Simulation summary

We ran GGA-PBEsol on Ir4GaSn2Pb (space group P-6m2) (1 + 1 superlattice) and found that its formation enthalpy is -0.06 eV atom⁻¹.